Calculated properties

According to r²SCAN, the 99Ru Mössbauer spectrum of FeRu5Ga6 (Immm) has a mean isomer shift against Ru metal of -0.61 mm/s.

According to r²SCAN, the 99Ru Mössbauer spectrum of Zr2Ru5SnSi2 (P4/mbm) has a mean isomer shift against Ru metal of -0.42 mm/s.

According to r²SCAN, 99Ru Mössbauer spectroscopy of Ru4VNb3 (P4/mmm, tetragonal) has a mean isomer shift against Ru metal of 0.06 mm/s.